Simulation summary

Task: estimate the r2SCAN+rVV10 result for Na2Ni3As3 in P-6m2, No. 187.
Answer: unit cell volume (Z = 2) 288.2 Å³ and volume per atom 18.01 Å³

Q: What does DFT-PBEsol give for ZrTiVMn3 in P63mc, No. 186?
A: The unit cell volume (Z = 2) is 162.2 Å³.

Q: What does r2SCAN+D4 give for bismuthinite (Bi2S3) in Pnma?
A: The unit cell volume (20 atoms) is 505.8 Å³.

Q: What does DFT-r2SCAN give for LaMn6GeO12 in P-1, No. 2?
A: The unit cell volume is 208.4 Å³ and the number of atoms in the cell is 20.

Q: What does r2SCAN+U+rVV10 give for ZnMoCl4 in Cm, No. 8?
A: The unit cell volume (24 atoms) is 608.9 Å³.

Task: estimate the PET-OMAD-S (machine-learned potential) result for V7Li in I4/mmm, No. 139.
Answer: unit cell volume 205.5 Å³, number of atoms in the cell 16 and volume per atom 12.84 Å³

Q: What does rev-vdW-DF2 give for HfSb in Cmcm, No. 63?
A: The unit cell volume (24 atoms) is 545.8 Å³.

Task: estimate the DFT-PBE result for SnCdZn2O4 in P1, No. 1.
Answer: unit cell volume 118.8 Å³ and number of formula units Z 1

Task: estimate the DFT-r2SCAN result for Cu2PdPtO4 in Pnnm, No. 58.
Answer: unit cell volume 186.9 Å³ and number of formula units Z 2

Q: What does PET-OMat-S (machine-learned potential) give for Hf4Nb4ZnIn in Cmmm, No. 65?
A: The unit cell volume is 396.8 Å³ and the number of formula units Z is 2.

Task: estimate the DFT-r2SCAN result for Na3Os5Pb2 in P4/nmm, No. 129.
Answer: unit cell volume 493.2 Å³ and number of atoms in the cell 20

Task: estimate the DFT-PBEsol result for LaSF in P-6m2, No. 187.
Answer: unit cell volume 57.58 Å³, number of formula units Z 1 and volume per atom 19.19 Å³